DFT results

compound, method, result
HfS₃(001) with an InGaSb₂(112) [zincblende (110)] overlayer, r2SCAN+rVV10 with HSE06 band edges, valence-band edge of InGaSb₂ above that of HfS₃ 1.91 eV; conduction-band edge of InGaSb₂ above that of HfS₃ 0.08 eV
SiO₂(101) (P4₁2₁2) with a Cr₂O₃(0001) overlayer, r2SCAN+rVV10 with HSE06 band edges, valence-band edge of Cr₂O₃ above that of SiO₂ 2.06 eV; conduction-band edge of Cr₂O₃ above that of SiO₂ -0.953 eV